Formula & Symmetry & System & measured & Method & Remark & Result \\
\hline
Ag2SnSe2S & Cmc21 & electrons & - & r2SCAN+SOC & The undoped crystal's own electrons and holes change the coefficient by 10 μV/K or more up to 10¹⁸ per cm³ at 600 K and up to 10¹⁹ at 900 K, and the second set's often at heavier doping and lower temperature too. Those values hang on the gap, and on giving electrons and holes the same relaxation time. r2SCAN usually makes a gap too narrow. HSE06 gives these bands a gap of 0.80 eV & Seebeck coefficient α for a doping density of 1e+18/cm³ at room temperature -180 μV K⁻¹; Seebeck coefficient α for a doping density of 1e+19/cm³ at room temperature -63 μV K⁻¹; Seebeck coefficient α for a doping density of 1e+20/cm³ at room temperature -22 μV K⁻¹ \\
NaAgTiCl6 & P312, trigonal & - & - & HSE & - & theoretical bandgap energy 2.30 eV \\
InAlPAs & P3m1, trigonal & - & - & PET-OMAD-S (machine-learned potential) & - & G_Hill 31.75 GPa; Young's modulus (Voigt–Reuss–Hill average) 81.84 GPa; C11 109.1 GPa; C12 47.51 GPa; C13 34.68 GPa; C33 130.0 GPa \\
Ca4Nb2O9 & P63/m, hexagonal & - & - & HSE & - & theoretical Eg^dir 5.834 eV \\
Ca2Bi2O2S3 & C2/m, monoclinic & - & - & HSE06+SOC & - & thermoelectric power of the undoped crystal along its lowest-resistivity direction at 900 K -503 μV K⁻¹; Seebeck coefficient S of the undoped material at 900 K along the axis of second-highest conductivity 1001 μV K⁻¹; S (undoped, third-best conducting axis, 900 K) 974 μV K⁻¹ \\
CdZnSe2 & I-42d & Cd vacancy & - & r2SCAN+rVV10 with HSE06 band edges & further charges may be stable & spectral width of the emission at room temperature (e⁻ capture, initial q = -1) 0.35 eV \\
CsRbNaAs & P63mc, hexagonal & at 1 GPa & - & GGA-PBEsol & doubtful: two programs disagree under PBEsol & hole effective mass mh* harmonically averaged over directions 2.983 m0 \\
RbNpO2(CO3) & Pmn21, orthorhombic & - & - & r2SCAN+U & - & Np-site μ_spin magnitude (incl. SOC) 1.51 Bohr magnetons; net spin magnetic moment including spin–orbit interaction 1.93 μB per formula unit \\
MgMo2O4 & Fd-3m, cubic & at 3 GPa & - & r²SCAN & - & average volume per atom 10.9 Å³/atom \\
Ag4Sn & I4/m, tetragonal & - & Ag4Sn (Mg type (hP2), P63/mmc): density 10 g/cm³ & r²SCAN & - & lattice parameter a 6.575 Å; unit-cell edge length c 4.274 Å; mass density 9.888 g/cm^3; mean NN distance 2.905 Å; mean Ag–neighbor distance (12 nearest neighbors) 2.967 Å \\
K2Ni2HfSe4 & P-1, triclinic & - & - & r2SCAN shifted to the HSE06 gap & - & n(589 nm) at 25° from the a axis 2.42; n(589 nm) at 25° from c 2.61; index of refraction at 37° to the b-axis for a wavelength of 589 nm 3.96 \\
TiAgAl2 & P-6m2 & - & - & LDA & - & C13 79.54 GPa; C33 246.6 GPa; C44 73.45 GPa; Voigt-Reuss-Hill Poisson ratio ν_VRH 0.273; longitudinal sound speed in the polycrystalline material 6.165 km/s; transverse acoustic velocity vT in polycrystalline form 3.446 km/s \\
KIr2ZnGe2 & P4/nmm, tetragonal & - & - & r2SCAN+rVV10 & - & enthalpy of formation -0.10 eV per atom \\
Na2SrMnP2O8 & P-3m1 & - & - & HSE & - & mass density 3.672 g/cm^3; mean NN distance 1.753 Å; lattice parameter a 5.363 Å; unit-cell edge length c 6.870 Å; average distance from the Sr site to its 6 nearest neighbors 2.649 Å \\
Cu2BeSiTe4 & I-42m, tetragonal & Be-site vacancy (V(Be)), in the growth that favours it most & - & r2SCAN+rVV10 with HSE06 band edges & - & defect formation energy ΔHD,q (q = 0, EF = EV) 0.81 eV; defect formation energy ΔHD,q (q = -1, EF = EV) 0.85 eV; defect formation energy ΔHD,q (q = -2, EF = EV) 0.99 eV \\
ZrPdIn2 & P4/mmm, tetragonal & - & - & r²SCAN & - & average volume per atom 19.7 Å³/atom \\
baddeleyite (ZrO2) & - & Mg–Si defect pair (Mg(Zr)–Si(Zr)) & - & HSE & - & pair binding energy (isolated defects minus complex) for Mg(Zr)[-2] + Si(Zr)[0] -> (Mg(Zr)-Si(Zr))[-2] 0.57 eV \\
Sr2Bi2Se5 & P-3m1, trigonal & - & - & HSE & - & theoretical bandgap energy 1.41 eV \\
AuGeSb & C2, monoclinic & - & - & r2SCAN+rVV10 & metallic, and in good metals electrons carry most of the heat & Pugh ratio (K/G) 2.08; longitudinal wave velocity 3.49 km/s; vt 1.89 km/s; average sound velocity 2.11 km/s; Debye temperature (ΘD) 217 K; minimum phonon thermal conductivity 0.48 W/(m·K) \\
LaZn3P3 & P63/mmc, hexagonal & - & - & r²SCAN & - & DOS-weighted average of E − E_VBM over occupied P 3p states -2.84 eV \\
Li2CdW2O8 & P-1 & - & - & r²SCAN & - & average Bader charge of Li 0.91 e; average Bader charge of Cd 1.42 e; average Bader charge of W 3.09 e; average Bader charge of O -1.18 e \\
delafossite AgAlO2 & R-3m, rhombohedral & N substitutional on O (N(O)) & - & r2SCAN with HSE06 band edges & - & charge-state transition level (0/-1) referenced to the VBM 1.18 eV; charge-state transition level (0/-1) under the CBM 1.62 eV \\
La2Pd4InAl & P-3m1, trigonal & - & - & r²SCAN & - & Re εr at 633 nm wavelength -3.8; imaginary part of the dielectric function at 633 nm 8.8 \\
orthorhombic Ca3AsN & - & - & - & r²SCAN & - & electron Fröhlich coupling constant 1.20; stabilisation energy of the electron polaron 47 meV; electron polaron effective mass 0.50 m0; Frohlich coupling strength for holes 1.21; polaron binding energy Ep (holes) 48 meV; effective mass of the hole polaron 0.53 m0 \\